First-principles data

compound, symmetry, case, functional, remark, result, measured
"Im-3m Na(100) on P4/mcc TaTe4(100), fit 2", -, -, r²SCAN+rVV10, -, work of separation 1.16 J/m2; shortest interfacial contact distance 2.98 angstrom; contact potential difference (CPD) -2.17 eV, -
Ta16W16O87Te, "R3m, no. 160", -, r²SCAN+rVV10, -, average volume per atom 15.6 A^3/atom, -
Ni2PtF8, "C2/m, no. 12", -, r²SCAN+U, -, energy above the ground-state hull 67 meV atom⁻¹; ρ 5.95 g/cm3; formation enthalpy with spin-orbit coupling -1.926 eV per atom, -
CaAlO(BO3), Ccc2, "(110) surface, ending in Ca over O and B", r2SCAN, -, E_surf 0.74 J/m2, -
Cd3ZnSe4, "Amm2, no. 38", +1.2% shear strain between [010] and [100], PET-OMat-S (machine-learned potential), -, wavenumber of the lowest-lying optical phonon at the Brillouin zone centre (negative if imaginary) 35.10 cm^-1, -
La5Y11O24, P1, -, r2SCAN, -, electron effective mass m_e* at 7° to [1−1−1] 0.63 m_e; electron effective mass m_e* at 16° to [101] 0.67 m_e; conduction-band effective mass 19° off the ac-plane normal 0.68 m_e, -
ThPaN3, "Pnma, no. 62", -, r2SCAN, -, EFG V_zz (Th) -40.5 ×10²¹ V/m²; quadrupole asymmetry parameter for thorium 0.64; unsigned quadrupole coupling constant (QCC) of Th 3047 MHz; frequency of the uppermost Th NQR line 855 MHz; EFG V_zz (Pa) 21.2 ×10²¹ V/m²; quadrupole asymmetry parameter for protactinium 0.73, -
CuAu4Sn, "Pmmm, no. 47", -, r2SCAN, -, EFG V_zz (Cu) 1.04 ×10²¹ V/m²; quadrupole asymmetry parameter for copper 0.26; unsigned quadrupole coupling constant (QCC) of Cu 5.51 MHz; frequency of the uppermost Cu NQR line 2.78 MHz; EFG V_zz (Sn) -3.35 ×10²¹ V/m²; quadrupole asymmetry parameter for tin 0.13, -
Sr5Mg4In4, "I4/m, no. 87", -, r2SCAN, -, Sr 4d contribution to N(E_F) in states per eV per Sr atom 0.58; In 5s contribution to N(E_F) in states per eV per In atom 0.017; In 5p contribution to N(E_F) in states per eV per In atom 1.20, -
Pb4Zr3TiO12 (PZT 75/25), "Pm, no. 6", holes, r²SCAN+SOC, -, S at carrier concentration 1e+18 cm⁻³ and T = 300 K 544 μV K⁻¹; S at carrier concentration 1e+19 cm⁻³ and T = 300 K 346 μV K⁻¹; S at carrier concentration 1e+20 cm⁻³ and T = 300 K 162 μV K⁻¹; S at carrier concentration 1e+21 cm⁻³ and T = 300 K 53 μV K⁻¹, -
CaZrIrO6, "P-31c, no. 163", -, r2SCAN, -, elastic constant C11 230 GPa; elastic constant C12 113 GPa; elastic constant C13 68.5 GPa; elastic constant C33 100 GPa; elastic constant C44 48.3 GPa; elastic constant C15 9.3 GPa, -
Fe2C (diiron carbide), "I4/mcm, no. 140", at 12 GPa, BLYP, -, total magnetic moment per atom 1.09 μB per atom, Fe2C (ε) at ambient pressure: saturation moment per atom = 1.15 μB
SrMnTeO6, "P312, no. 149", -, PBEsol+SOC, -, maximum local spin moment 2.675 Bohr magnetons; maximum absolute local orbital moment 0.022 Bohr magnetons, -
Ba2PdSb2, "C2/m, no. 12", -, r²SCAN+rVV10, "metallic, and in good metals electrons carry most of the heat", K/G 2.05; longitudinal wave speed c_L 3.41 km/s; shear wave velocity 1.85 km/s; Debye sound velocity v_D 2.07 km/s; Debye temperature θ_D 191 K; minimal lattice thermal conductivity (k_min) 0.38 W m-1 K-1, -
Ba3IrPt, "R-3m, no. 166", -, r²SCAN+rVV10, -, bulk modulus 21 GPa, -
Rb2LaCeS4, "P2/m, no. 10", -, r²SCAN+rVV10, -, energy above the ground-state hull 0.0 meV atom⁻¹; crystal binding energy relative to isolated atoms 4.98 eV per atom; ρ 4.00 g/cm3, -
CaYPtGa, Amm2, -, r2SCAN, -, Ca 3d contribution to N(E_F) in states per eV per Ca atom 0.37; Y 4d contribution to N(E_F) in states per eV per Y atom 0.75; Pt 5d contribution to N(E_F) in states per eV per Pt atom 0.20; Ga 4s contribution to N(E_F) in states per eV per Ga atom 0.028; Ga 4p contribution to N(E_F) in states per eV per Ga atom 0.91, -
NiSi2S5, "Cmcm, no. 63", -, r²SCAN+rVV10, -, average volume per atom 20.2 A^3/atom, -
Sc2SbSe, "R-3m, no. 166", -, r2SCAN, -, Sc 3d contribution to N(E_F) in states per eV per Sc atom 0.84; Sb 5s contribution to N(E_F) in states per eV per Sb atom 0.004; Sb 5p contribution to N(E_F) in states per eV per Sb atom 0.10; Se 4p contribution to N(E_F) in states per eV per Se atom 0.054, -
Mg4MnSe5, "I-4, no. 82", at 300 K, r²SCAN+rVV10, -, median free path ℓ of the phonons that carry heat 180 nm; median speed of heat-carrying phonons 2.5 km/s; median τ_ph (heat carriers) 69 ps, -
ScCuSi, "P6_3mc, no. 186", -, r2SCAN, -, EFG V_zz (Sc) -0.93 ×10²¹ V/m²; quadrupole asymmetry parameter for scandium 0.00; unsigned quadrupole coupling constant (QCC) of Sc 4.96 MHz; frequency of the uppermost Sc NQR line 1.06 MHz; EFG V_zz (Cu) 0.93 ×10²¹ V/m²; quadrupole asymmetry parameter for copper 0.00, -
CdIn2Se4, P-42m, -, r²SCAN and r²SCAN+rVV10, -, largest component of the Pockels tensor 4.74 pm/V; (n³r)_max 82.1 pm/V; largest electro-optic n³r normalised to the permittivity along the field 8.00 pm/V, -
amorphous 39.9In2O3-35HfO2-25.2ZnO (mol%), -, -, r²SCAN+rVV10, a learned potential made the glass, average Hf Born effective charge Z* 4.88 e; average In Born effective charge Z* 3.27 e; average O Born effective charge Z* -2.26 e; average Zn Born effective charge Z* 2.14 e, -
La3Bi2Ga3O12, Ia-3d, -, "r²SCAN, harmonic", -, "minimum optical phonon frequency at q = 0 (r2SCAN, imaginary given as negative) 47 cm^-1; highest Γ-point phonon frequency without LO-TO splitting (r2SCAN) 654 cm^-1; DFT (r2SCAN) frequency of the lowest-lying period-doubling lattice mode (imaginary taken as negative) 49 cm^-1; r²SCAN minimum phonon frequency (negative if imaginary, otherwise set to 0) 0 cm^-1; max. phonon freq. (r2SCAN) 654 cm^-1; average phonon frequency (r2SCAN) 291 cm^-1", -